| Compound | Symmetry | System | Method | Remark | Result |
|---|---|---|---|---|---|
| SrCoIrB2 | I-4m2 | - | DFT (r2SCAN) | - | Co–B nearest-neighbor distance 2.04 Å; Ir–B nearest-neighbor distance 2.04 Å; Sr–B nearest-neighbor distance 3.25 Å |
| GeNiV | Pnma | (1 0 0) face, V-terminated, with Ni beneath | DFT (r2SCAN) | - | vacuum work function 3.82 eV |
| InKO₂ | R3̄m | - | r²SCAN+D4 | without LO-TO splitting | top zone-centre optical mode 491 cm-1 |
| cubic BaO(100)/palmierite-type Ba₃P₂O₈(011̄5) | - | - | r²SCAN+rVV10 | - | interfacial work of separation 0.647 J m-2; shortest distance across the interface 2.48 Å; interface dipole potential step ΔV -1.30 eV |